Cr2Rh9Cu in P4/mmm; r2SCAN meta-GGA; highest spin moment in any atom-centred sphere 2.59 μB
La4Co3RuSi4 in P-4m2; r2SCAN meta-GGA; highest spin moment in any atom-centred sphere 0.88 μB
C8H4MnO4 in P2/c; r²SCAN+rVV10; highest spin moment in any atom-centred sphere 4.14 μB
RaEuCuFeO5 in P4mm; r²SCAN+U; highest spin moment in any atom-centred sphere 6.02 μB
Sr2YNi2GaO7 in Ima2; r²SCAN+U; highest spin moment in any atom-centred sphere 1.61 μB; relative energy of the lowest-lying non-altermagnetic spin structure (lowest altermagnet taken as zero) -1.9 meV per magnetic atom
GaIr2O6 in P321; r2SCAN meta-GGA; highest spin moment in any atom-centred sphere 0.54 μB
Sr2AcUS6 in P2_1/c; r²SCAN+rVV10; highest spin moment in any atom-centred sphere 1.18 μB; relative energy of the lowest-lying non-altermagnetic spin structure (lowest altermagnet taken as zero) -1.2 meV per magnetic atom
CoO(SO4) in C2/c; r²SCAN+U; highest spin moment in any atom-centred sphere 2.26 μB; relative energy of the lowest-lying non-altermagnetic spin structure (lowest altermagnet taken as zero) -2.7 meV per magnetic atom
BaCaNiF7 in P2_1/c; r²SCAN+U; highest spin moment in any atom-centred sphere 2.19 μB; relative energy of the lowest-lying non-altermagnetic spin structure (lowest altermagnet taken as zero) -0.7 meV per magnetic atom
PbNiF6 in R-3; r²SCAN+U; highest spin moment in any atom-centred sphere 1.75 μB
IrH2Cl6 in C2/c; r²SCAN+rVV10; highest spin moment in any atom-centred sphere 0.45 μB
CrSnSe2 in R-3m; r2SCAN meta-GGA; highest spin moment in any atom-centred sphere 2.78 μB
Y6CrSi2S14 in P1; r2SCAN meta-GGA; highest spin moment in any atom-centred sphere 3.29 μB
PbMnIn2I6 in R3; r²SCAN+U+rVV10; highest spin moment in any atom-centred sphere 4.60 μB
Ba2RhIrO6 in C2/m; r2SCAN meta-GGA; highest spin moment in any atom-centred sphere 0.74 μB
La21Mn8C12Sb7 in Fm-3m; r2SCAN meta-GGA; highest spin moment in any atom-centred sphere 2.38 μB
MgV2O2(BO3) in Pbam; r²SCAN+U; highest spin moment in any atom-centred sphere 2.10 μB; relative energy of the lowest-lying non-altermagnetic spin structure (lowest altermagnet taken as zero) -40 meV per magnetic atom
Sr2ScSb2 in Ibam; r²SCAN+rVV10; highest spin moment in any atom-centred sphere 0.55 μB
Ti6CuGa2 in P-62m; r2SCAN meta-GGA; highest spin moment in any atom-centred sphere 0.60 μB
K3Ce2HfS6 in C2/m; r²SCAN+rVV10; highest spin moment in any atom-centred sphere 1.03 μB
Ag2RuF6 in C2/m; r2SCAN meta-GGA; highest spin moment in any atom-centred sphere 1.16 μB
MnNiSi2 in P2_1; r2SCAN meta-GGA; highest spin moment in any atom-centred sphere 1.69 μB; relative energy of the lowest-lying non-altermagnetic spin structure (lowest altermagnet taken as zero) -160 meV per magnetic atom
La2Co5Zn5 in Pmmm; r2SCAN meta-GGA; highest spin moment in any atom-centred sphere 1.90 μB
SrGeRuO5 in C2/c; r2SCAN meta-GGA; highest spin moment in any atom-centred sphere 0.83 μB; relative energy of the lowest-lying non-altermagnetic spin structure (lowest altermagnet taken as zero) -1.5 meV per magnetic atom